Simulation summary

compound & space group & functional & result \\
\hline
MgHgS2 & Cm & DFT-PBEsol & unit-cell volume 173.5 Å³; number of formula units Z 2 \\
Ba$_{5}$Rh$_{2}$Pd$_{2}$Ge$_{4}$H$_{5}$F & I$\bar{4}$m2 & DFT-r2SCAN & unit cell volume 798.0 Å³; number of formula units Z 2 \\